DFT results

[r2SCAN] rhombohedral B2 Hf1 Na2 O6 in R-3, no. 148: average volume of sodium atoms by Bader partitioning = 8.4 Å3, average volume of hafnium atoms by Bader partitioning = 9.9 Å3, average volume of boron atoms by Bader partitioning = 1.6 Å3, average volume of oxygen atoms by Bader partitioning = 15.4 Å3
[r2SCAN] monoclinic C1 N1 Ti6 in C2/m, no. 12: electric field gradient Vzz at C = 0.53 ×10²¹ V/m², (Vxx − Vyy)/Vzz at the C site = 0.42, electric field gradient Vzz at N = 0.69 ×10²¹ V/m², (Vxx − Vyy)/Vzz at the N site = 0.99, absolute value of eQV_zz/h at the nitrogen nucleus = 0.343 MHz, highest nuclear quadrupole resonance frequency of nitrogen = 0.342 MHz
[r2SCAN] monoclinic Pd8 Sb2 Sn1 in C2/m, no. 12: electric field gradient Vzz at Sn = -9.55 ×10²¹ V/m², (Vxx − Vyy)/Vzz at the Sn site = 0.34, electric field gradient Vzz at Sb = -7.34 ×10²¹ V/m², (Vxx − Vyy)/Vzz at the Sb site = 0.73, absolute value of eQV_zz/h at the antimony nucleus = 96.3 MHz, highest nuclear quadrupole resonance frequency of antimony = 26.7 MHz
[r²SCAN+U and HSE06] ZnNi2F6 in P42/mnm: position of the strongest infrared absorption band = 425 cm^-1, band strength A of the most intense IR absorption = 886 km/mol, ΣI_IR = 1940 km/mol, highest polar LO phonon frequency = 540 cm^-1
[TM] monoclinic Cu1 F1 H1 O1 in P2_1/c, no. 14, neutral F-site vacancy, 32-atom cell: total spin moment per cell = 1 μ_B, largest local spin magnetic moment μ_spin = 0.672 μ_B
[r2SCAN] rhombohedral Al1 La2 Ni1 in R3m, no. 160: V/N = 24 A^3/atom
[r2SCAN] hexagonal Ca1 Fe3 Si2 in P6/mmm, no. 191: electric field gradient Vzz at Si = -4.72 ×10²¹ V/m², (Vxx − Vyy)/Vzz at the Si site = 0.00
[r²SCAN+rVV10] triclinic F2 Te3 Zr2 in P-1, no. 2: ΔEf = -2.1 eV/atom